crystal	symmetry	system	method	result
ordered Cr₃Sn₀.₅Si₀.₅	P3	-	DFT-r2SCAN	lattice constant a 6.545 Å; lattice constant c 7.998 Å
Ca₂AuGa₃	Cm	-2.4% uniaxial strain along [001]	DFT-r2SCAN	lowest optical phonon at the zone centre (negative if imaginary) 71.73 cm⁻¹
TiWO₅	Pmc2₁	+1.5% uniaxial strain along [100]	DFT-PBEsol	longest distance from O to its first shell of neighbours 1.885 Å; mean transverse strain -0.295 %
HfWO₄	Cmmm	-	r²SCAN+U	mean Bader charge (Hf) 2.75 e; mean Bader charge (W) 2.54 e; mean Bader charge (O) -1.32 e